DFT results

AlV3O9 [C2/c, #15], Mn atom occupying a vanadium lattice site (Mn_V), Wyck. 4e, frac. coords [0, 0.49, 0.25]
functional: r2SCAN with HSE06 band edges
remark: further charges may be stable
unpaired-spin count for q = +2: 0.00
unpaired-spin count for q = +1: 1
unpaired-spin count for q = 0: 2
unpaired-spin count for q = -1: 3

Sr2GdCu2IrO8 [P4/mmm, #123]
functional: r2SCAN meta-GGA
calculated electronic band gap: 0.00 eV

MgPd3Au4 [C222]
functional: r2SCAN meta-GGA
colour parameter L*: 81
CIE 1976 a* coordinate: 1
CIELAB b*: 5
C* value in CIELAB color space: 5

Ba5Se4S [Immm]
functional: r2SCAN+rVV10
modulus of elasticity in shear: 24.1 GPa
E: 60.7 GPa
Poisson's ratio: 0.26
ρ_calc: 4.86 g cm⁻³
bulk modulus B: 41.7 GPa
universal anisotropy factor AU: 1.1

V2Ni6Rh [C2/m, #12]
functional: r2SCAN meta-GGA
net spin moment: 0.00 μB per atom

Ba2Pd4CuGe3 [P-4m2, #115]
functional: r2SCAN meta-GGA
D(EF): 0.49 per eV per atom

Li4PoO5 [P-1, #2]
functional: r2SCAN meta-GGA
calculated minimum direct band gap: 2.11 eV
calculated band gap in the presence of spin-orbit coupling: 1.98 eV

CuIn3P2S2 [P-4m2, #115], electron carriers
functional: r2SCAN + SOC
remark: The undoped crystal's own electrons and holes change the coefficient by 10 μV/K or more up to 10¹⁸ per cm³ at 600 K and up to 10¹⁹ at 900 K, and the second set's often at heavier doping and lower temperature too. Those values hang on the gap, and on giving electrons and holes the same relaxation time. r2SCAN usually makes a gap too narrow. HSE06 gives these bands a gap of 1.02 eV
maximum PF/τ at 900 K with a Seebeck coefficient of at least 100 μV/K in magnitude: 5.7 ×10¹⁰ W/(m K² s)

NbNi2 [Fd-3m]
functional: DFT-LDA
density of electronic states g(E) within roughly 0.2 eV on either side of the Fermi level: 1.671 states/eV per atom

Mo3CoP4 [Pnnm, #58]
functional: r2SCAN+rVV10
ρ_calc: 6.93 g cm⁻³
signed distance to the hull of all other phases (positive above): 117 meV atom⁻¹
E_coh per atom: 5.21 eV per atom
total density of states (TDOS) at EF: 0.26 per eV per atom

Sc5Ni [P63/mmc, #194]
functional: MACE-MPA-0 (machine-learned potential)
elastic constant C44: 5.92 GPa
ν_VRH: 0.369
longitudinal acoustic velocity (polycrystalline average): 4.256 km/s
transverse elastic wave velocity in the polycrystal: 1.940 km/s
θD^el: 233.2 K

K3Mg2Cl6F [I4/mmm]
functional: r2SCAN+rVV10
hole effective mass in the ab plane: 6.1 m_0
hole eff. mass (c direction): 3.5 m_0

Zn(H2PO2)2·H2O [P21/c, #14]
functional: r2SCAN meta-GGA
slope of Eg versus pressure: 4.5 meV/GPa
calculated derivative of the band gap with respect to ln V: -0.15 eV
calculated volume deformation potential of the minimum direct band gap: -0.55 eV
bulk modulus B: 34.4 GPa

BaZn2(BO3)2 [P212121, #19], (011) slab, outermost layer Zn, subsurface BO4, from the bulk band edges
functional: r2SCAN meta-GGA
surface electron affinity: 2.29 eV

Au3TiTe4 [P-43m, #215]
functional: r2SCAN+rVV10
Fermi-level DOS including spin-orbit effects: 0.57 per eV per atom

chalcopyrite AgAlSe2 [I-42d, #122], for T = 300 K
functional: r2SCAN meta-GGA
third- to second-order force ratio F3/F2 in percent at classical thermal displacements: 22
percentage of the inverse lifetime of heat-carrying phonons due to four-phonon collisions: 35
percent of lattice heat conduction due to interband phonon tunneling: 15

HfZr5N4 [C2/m, #12]
functional: r2SCAN meta-GGA
bare intraband plasma frequency ħω_p: 3.40 eV
lowest bare plasma energy over all polarisations: 2.45 eV
lowest bulk plasmon energy: 15.63 eV
solar absorptivity of the opaque material: 44 %
daylight transmittance of a 10 nm film: 25 %
hyperbolic window width: 0.00 eV

C10H10Cl2HgN6O2 [P-1], at 6 GPa
functional: r2SCAN+D3(BJ)
lowest Γ-point phonon frequency excluding acoustic modes (imaginary reported as negative): 26.28 cm⁻¹

AgNbF6 [R-3, #148]
functional: r2SCAN meta-GGA
convex hull distance ΔE_hull: 5 meV atom⁻¹
E_coh per atom: 4.68 eV per atom
ρ_calc: 4.07 g cm⁻³

Pt4Zn3Ga [Pmmm, #47], spin-orbit: if heavy
functional: the bands' velocities (r2SCAN, with PBEsol's spin-orbit correction)
plasma frequency (r2SCAN, with any SOC correction): 6.76 eV

Sr2GaSbO6 [I4/m], holes
functional: r2SCAN + SOC
Seebeck coefficient at 900 K and a carrier concentration of 1e+18 cm⁻³: 826 μV K⁻¹
Seebeck coefficient at 900 K and a carrier concentration of 1e+19 cm⁻³: 627 μV K⁻¹
Seebeck coefficient at 900 K and a carrier concentration of 1e+20 cm⁻³: 429 μV K⁻¹
Seebeck coefficient at 900 K and a carrier concentration of 1e+21 cm⁻³: 231 μV K⁻¹

CuMoF6 [P-1, #2], (011) slab, outermost layer half a plane of Cu, subsurface F
functional: r2SCAN+U
position of filled surface states above the valence band edge: 0.32 eV
isotropic surface stress f (tensile positive): -0.2 N/m

Cd2FeSbO6 [R3, #146]
functional: r2SCAN+U
in-plane (ab) electron effective mass: 0.29 m_0
conduction-band effective mass along c: 0.30 m_0

Nb6CoRu [Pm-3]
functional: r2SCAN meta-GGA
unscreened plasma frequency: 3.20 eV
RMS Fermi velocity: 3.11 ×10⁵ m/s
λ × ρ0: 16.8 ×10⁻¹⁶ Ω m²

K2NiF6 [Fm-3m, #225]
functional: r2SCAN+U
bulk modulus: 25 GPa

Y3ScAg4 [P4/mmm, #123], (100) slab, outermost layer Y3Sc, subsurface 4 Ag
functional: r2SCAN meta-GGA
work function Φ: 3.34 eV

VWRh6 [P4/mmm, #123]
functional: r2SCAN meta-GGA
colour parameter L*: 88
CIE 1976 a* coordinate: -2
CIELAB b*: 0.00
C* value in CIELAB color space: 2

CaGa6Se10 [C2]
functional: HSE06 hybrid DFT
calculated minimum direct band gap: 2.45 eV
calculated band gap in the presence of spin-orbit coupling: 2.41 eV

Nd2Se2S [Pnma, #62]
functional: r2SCAN+rVV10
bulk modulus: 70 GPa

HfSiO4 [I41/amd, #141], Al–Si defect pair (Al_Si–Si_Hf)
functional: r2SCAN meta-GGA
remark: Al_Si–Si_Hf(+1) can rearrange into a lower defect; Al_Si–Si_Hf can rearrange into a lower defect; the host may rearrange around Al_Si–Si_Hf(+1)
binding energy Eb (Al_Si⁰ + Si_Hf⁺ → (Al_Si-Si_Hf)⁺, > 0 is attractive): 0.97 eV

szomolnokite (FeSO4·H2O) [C2/c]
functional: optB86b-vdW
spin moment of iron: 3.33 μ_B

Sr2CdSb2 [Cmc21, #36], (100) slab, t_film = 9.5 Å
functional: DFT-LDA
remark: doubtful: it includes the strain energy of another functional's geometry
surface energy σ: 0.80 J m⁻²